DFT results

hafnium tantalum carbide (HfTa5C6) [C2/m] was studied in r2SCAN, where its reflectivity for light of wavelength 450 nm equals 27 %, its reflectivity for light of wavelength 550 nm equals 49 %, its reflectivity for light of wavelength 633 nm equals 66 % and its reflectivity for light of wavelength 650 nm equals 67 %. GdFe3(BO3)4 [P3121] was studied in r2SCAN+U, where its minimum B–O interatomic distance equals 1.36 Å, its minimum Fe–O interatomic distance equals 1.97 Å and its minimum Gd–O interatomic distance equals 2.35 Å. Within DD-RSH-CAM, Sr on Si's site in 4H-SiC [P63mc] (site 2a at 0 0 0) is found to have a zero-phonon line (ZPL) for electron capture at q = 0 of 1.95 eV, a relaxation energy E_rel (electron capture, initial charge 0) of 0.39 eV, a mean energy of the phonons coupled to electron capture by a center of charge 0 of 68 meV, a lower limit of the Huang-Rhys parameter for electron capture at q = 0 of 5.6, a classical electron capture barrier for charge state 0 of 1.59 eV and a vertical emission energy for radiative electron capture by the 0 state of 1.57 eV. a-(HfO2)0.698(TiO2)0.26(Ta2O5)0.042 was studied in r2SCAN+rVV10 (remark: a learned potential made the glass; this method failed its lab check; its conductivities tend to be low), where its k_AF (T = 600 K) equals 1.03 W/(m·K). Within r2SCAN and PBEsol+U, lanthanum aluminum chromium sulfide (La3AlCrS7) [P21] is found to have a second-order elastic constant C11 of 107 GPa, a second-order elastic constant C12 of 46.1 GPa, a second-order elastic constant C13 of 39.9 GPa, a second-order elastic constant C22 of 74.9 GPa, a second-order elastic constant C23 of 50.0 GPa and a second-order elastic constant C33 of 109 GPa. Within r2SCAN+U, VB4O7 [Cmcm] (at 600 K) is found to have a phonon thermal conductivity in the a direction inside one 100 nm grain of 8.9 W/(m·K), a b-axis κ_ph within one 100 nm crystallite of 8.0 W/(m·K) and a lattice thermal conductivity along the c axis within a single 100 nm grain of 10 W/(m·K). Within r2SCAN+U, ordered CeBr0.5Cl2.5 [Pm] is found to have a V/N of 27.2 Å³/atom. the Ir-Pt compound Ir5Pt4 [I4/mmm] was studied in r2SCAN, where its bulk modulus K equals 323 GPa. Within PET-OMat-S (machine-learned potential), the W-Cu compound W9Cu [Cmmm] is found to have a minimum optical phonon frequency ω_min at the Γ point (imaginary modes negative) of 25.37 cm⁻¹. the Sc-Ru-Pd-Sn compound ScRuPdSn [F-43m] was studied in r2SCAN, where its interband ε_2 at 3 eV equals 12 and its interband ε_2 at 5 eV equals 10. Within r2SCAN, C1 La3 S2 [C2/c] is found to have a Re ε_r at 633 nm wavelength of 4.8 and an imaginary permittivity ε″ at 633 nm of 4.9. Cl2 H1 K3 [P-3m1] was studied in AFQMC, where its cohesive energy of the solid equals 2.854 eV per atom.